| formula | space group | method | result |
|---|---|---|---|
| MgAl₂H₈ | Cmmm | DFT (r2SCAN) | magnetic moment 0.00 μB/atom |
| Be ZIF with F at position 2 and N at 4 and 5 | - | PBE-D4 | static dielectric constant 1.91; density 0.963 g/cm^3; LCD 10.5 Å |
| Li3Sc5Pt4Si4 | P-43m | DFT (r2SCAN) | largest local moment 0.70 Bohr magnetons; saturation magnetisation μ_0M_s 0.10 T; absolute DOS spin polarization at EF 98 %; energy change from FM to the most stable non-FM ordering 3 meV per magnetic atom |
| RbNaMoO₄ | I4̄ | DFT (r2SCAN) | EST (electron) 0.94 eV; energy of the self-trapped electron level below the conduction band edge 2.17 eV; E_CBM − E_level for an electron self-trapped on molybdenum 2.17 eV |